First-principles data

When HfNiPtPd (Pmmm) is calculated with r²SCAN, the density is 15.00 g/cm³, the mean distance to the nearest neighbour is 2.755 Å, the lattice constant a is 3.884 Å, the lattice constant b is 3.909 Å, the lattice constant c is 3.927 Å and the mean distance from the Ni site to its 12 nearest neighbours is 2.763 Å.

When Ra3SrBi2O9 (P-3m1) is calculated with r²SCAN, the mean Bader basin volume (Ra) is 27.4 Å³, the mean Bader basin volume (Sr) is 14.9 Å³, the mean Bader basin volume (Bi) is 12.5 Å³ and the mean Bader basin volume (O) is 14.9 Å³.

When Sc2Ru12P7 (P-6) is calculated with r²SCAN, the superconducting gap is 0.15 meV, the London penetration depth is 120 nm, the coherence length is 190 nm, the Sommerfeld coefficient with phonon enhancement is 37 mJ/(K² mol of formula units), the states of both spins at Fermi level is 0.52 per eV per atom and the plasma energy is 2.0 eV.

We ran HSE12s on NiPd2In3 (P-3m1) (on the lattice of Pd2PtIn3) and found that its lowest optical phonon at the zone centre (negative if imaginary) is 44.73 cm⁻¹.

We ran r²SCAN on Ta2NbSiC4 (P3m1) and found that its density of states within about 0.2 eV of the Fermi level is 0.316 states/eV per atom, its shear modulus (Hill average) is 85.67 GPa, its Young's modulus (Hill average) is 226.6 GPa, its elastic constant C11 is 353.6 GPa, its elastic constant C12 is 131.3 GPa and its elastic constant C13 is 152.5 GPa.

We ran r²SCAN on RuOs2Al2Ge3 (P-4n2) (temperature: 300) and found that its lattice thermal conductivity in its best direction at 300 K by the Boltzmann equation in r2SCAN is 1.55 W/(m K), its mean lattice thermal conductivity with one isotope of each element at 300 K by the Boltzmann equation in r2SCAN is 1.33 W/(m K), its share of the heat-carrying phonons' scattering that is by four-phonon collisions at 300 K by the Boltzmann equation in r2SCAN is 20.6 %, its free path beyond which half of the heat is carried at 300 K by the Boltzmann equation in r2SCAN is 11.1 nm, its lattice thermal conductivity along a at 300 K by the Boltzmann equation in r2SCAN is 1.55 W/(m K) and its lattice thermal conductivity along b at 300 K by the Boltzmann equation in r2SCAN is 1.55 W/(m K).

When Li2ScCl5 (Cmcm) is calculated with HSE, the theoretical least direct gap is 5.01 eV and the theoretical band gap with spin-orbit coupling is 4.86 eV.

We ran r2SCAN+rVV10 on BiSb3F20 (C2) and found that its density is 4.97 g/cm³, its energy above competing phases is -3 meV/atom and its cohesive energy is 3.52 eV/atom.

We ran r²SCAN on the (023) facet of Zr8N5 (C2/m) and found that its surface energy is 2.22 J/m².

When SrGa2O4 (P21/c) is calculated with HSE, the energy of formation is -2.33 eV per atom.

We ran r2SCAN+U on manganese(II) tungstate (C2/c) and found that its elastic constant (C46) is -17.4 GPa.

We ran r2SCAN+U on Mg14ZnNiO16 (P4/mmm) and found that its hole mass (in the ab plane) is 15 m_e and its hole mass (along c) is 0.76 m_e.

We ran GGA-PBEsol on V4AgAuS8 (Cm) (at 4.5 GPa) and found that its theoretical band gap is 0.00 eV.

We ran HSE on Zn2LaBiO6 (R-3) and found that its energy of formation is -1.80 eV per atom.

When Y4CTe3 (Cmmm) is calculated with r2SCAN+rVV10, the field gradient Vzz (C) is -0.84 ×10²¹ V/m² and the field gradient's asymmetry (C) is 0.07.

We ran HSE06+SOC on p-type transport in Cd2Sn2As3P (C2) and found that its Seebeck coefficient at 300 K (doping 1e+18 per cm³) is 384 μV/K, its Seebeck coefficient at 300 K (doping 1e+19 per cm³) is 216 μV/K, its Seebeck coefficient at 300 K (doping 1e+20 per cm³) is 101 μV/K and its Seebeck coefficient at 300 K (doping 1e+21 per cm³) is 40 μV/K.

When SrPdPt2Ga2 (P-3m1) is calculated with r²SCAN, the interband ε2 (3 eV) is 9.0 and the interband ε2 (5 eV) is 5.2.

We ran r²SCAN on La3Ru (Cmcm) and found that its mean Bader charge (La) is 0.66 e and its mean Bader charge (Ru) is -1.97 e.

When a vanadium-for-titanium substitution in Zr2TiSi2 (P4/mbm) (1 in 6) is calculated with r²SCAN, the density of states within about 0.4 eV of the Fermi level is 0.780 states/eV per atom.

When hexagonal NbSe2(0001) grown on tetragonal GeO2(100) is calculated with r2SCAN+rVV10 (remark: this method failed a lab check: work of separation), the work of separation is 0.301 J/m².

We ran r2SCAN and HSE06 on CuPtF6 (P-1) and found that its static permittivity is 5.0.

We ran r2SCAN+SOC on V12MnAl3 (Pmmm) and found that its spin magnetisation is 0.20 T.

When Zr4SiN2 (Cmcm) is calculated with r²SCAN, the mean on site force constant (Zr) is 212 N/m, the mean on site force constant (Si) is 171 N/m and the mean on site force constant (N) is 168 N/m.

When NiSe3O9 (Cc) is calculated with r2SCAN+U, the switching barrier upper bound is 125 meV/atom, the polar well depth upper bound is 125 meV/atom, the ideal switching field upper bound is 361 MV/cm and the non-polar reference's energy above the crystal is 125 meV/atom.